1. Al5Rh(BO3)6 (P-3), temperature: 300: Boltzmann equation in the hybrid HSE06 mean lattice thermal conductivity in HSE06 at 300 K 28.0 W/(m K), lattice thermal conductivity in its worst direction at 300 K by the Boltzmann equation in HSE06 22.05 W/(m K), ratio of the best direction's lattice thermal conductivity to the worst's at 300 K by the Boltzmann equation in HSE06 1.41, mean width of the phonons, as a share of their frequency, at 300 K by the Boltzmann equation in HSE06 0.57 %